Calculated properties

| formula | space group | theory | result |
|---|---|---|---|
| Fe2RhSn | #216 | DFT (r2SCAN) | distance to the convex hull 109 meV/atom; atomisation energy per atom 4.64 eV atom⁻¹; DOS at the Fermi level 0.60 per eV per atom; band value of the electronic specific heat coefficient 5.68 mJ/(mol K²); volumetric mass density 9.63 g/cm³; ΔE_f with SOC -0.132 eV atom⁻¹ |
| Ta2VRh9 | #123 | DFT (r2SCAN) | distance to the convex hull 8 meV/atom; atomisation energy per atom 6.36 eV atom⁻¹; DOS at the Fermi level 0.48 per eV per atom; band value of the electronic specific heat coefficient 13.6 mJ/(mol K²); volumetric mass density 13.14 g/cm³; ΔE_f with SOC -0.566 eV atom⁻¹ |
| Sr2CuAg2 | #12 | DFT (r2SCAN) | distance to the convex hull 41 meV/atom; atomisation energy per atom 2.84 eV atom⁻¹; DOS at the Fermi level 0.48 per eV per atom; band value of the electronic specific heat coefficient 5.70 mJ/(mol K²); volumetric mass density 5.53 g/cm³ |
| Ti2Cu4GaAl | #123 | DFT (r2SCAN) | distance to the convex hull 9 meV/atom; atomisation energy per atom 4.22 eV atom⁻¹; DOS at the Fermi level 0.39 per eV per atom; band value of the electronic specific heat coefficient 7.44 mJ/(mol K²); volumetric mass density 6.96 g/cm³ |